Calculated properties

NaLi$_{11}$P$_{4}$ (P3m1) was studied in r2SCAN+rVV10, quasi-harmonic to first order, at constant pressure, with the electrons' part, if any, where its r2SCAN-calculated heat capacity Cp at room temperature equals 346 J/(mol K).
Within r2SCAN, quasi-harmonic to first order, at constant pressure, with the electrons' part, if any, Ca$_{3}$Rh$_{7}$B$_{2}$ (R$\bar{3}$m) is found to have a r2SCAN-calculated heat capacity Cp at room temperature of 283 J/(mol K).